r²SCAN+D3(BJ) gives MoWS2Se2 [#187] a cell volume V of 114.9 Å³ and a number of formula units Z of 1.
DFT-r2SCAN predicts that LaSbO3 [R3m] has a cell volume V (hexagonal axes) of 310.7 Å³ and a number of atoms in the cell of 15.
SevenNet-0 (machine-learned potential) predicts that MnP-type tungsten monophosphide has a cell volume V (8 atoms) of 117.9 Å³.
DFT-r2SCAN gives TaIn2O5 [#65] a cell volume V of 514.2 Å³ and a number of atoms in the cell of 32.